Simulation summary

- SrGa2UCl8 [P2/m]: r2SCAN+rVV10 unit cell volume 369.2 Å³, number of formula units Z 1
- VRu [No. 129]: DFT (LDA) unit cell volume (Z = 2) 51.91 Å³
- La2HfIn9 [No. 123]: DFT-r2SCAN unit cell volume 304.7 Å³, number of atoms in the cell 12, volume per atom 25.39 Å³
- Sc3NiGa3Ge2 [P-62m]: DFT (LDA) unit cell volume (9 atoms) 143.5 Å³
- CsKUBr6 [No. 216]: LDA+U unit cell volume 1197 Å³, number of formula units Z 4
- Rb3K3Cd6As5P [No. 157]: DFT-PBEsol unit cell volume 538.6 Å³, number of formula units Z 1, volume per atom 29.92 Å³
- Na4Ba3SrAs4 [No. 215]: DFT-PBEsol unit cell volume (12 atoms) 395.0 Å³, volume per atom 32.92 Å³
- InAl2P3 [Imm2]: DFT-PBEsol unit cell volume (Z = 2) 263.3 Å³
- Cu2GeTeS2 [No. 44]: DFT-r2SCAN unit cell volume (12 atoms) 250.3 Å³
- IrNiSi [No. 216]: DFT (LDA) unit cell volume 161.8 Å³, number of formula units Z 4, volume per atom 13.48 Å³
- Na2SnICl3 [No. 38]: PET-OMat-S (machine-learned potential) unit cell volume (Z = 2) 426.0 Å³
- Ti2Mo2C3N [No. 65]: DFT-r2SCAN unit cell volume (16 atoms) 162.9 Å³, volume per atom 10.18 Å³
- InGa3As4 [No. 38]: GFN1-xTB (tight binding) unit cell volume 389.4 Å³, number of formula units Z 2
- IrCuAl3 [No. 156]: DFT-PBE unit cell volume 78.27 Å³, number of formula units Z 1
- CaTaO3 [No. 221]: DFT-PBEsol unit cell volume (Z = 1) 63.44 Å³
- C14N2H6SeS [No. 1]: r2SCAN+D3(BJ) unit cell volume (24 atoms) 272.9 Å³